Simulation summary

compound & symmetry & functional & cell volume V (Z = 1) [Å³] & volume per atom [Å³] \\
\hline
CuAg4In3 & P-6m2 & PET-OMat-S (machine-learned potential) & 163.8 & 20.47 \\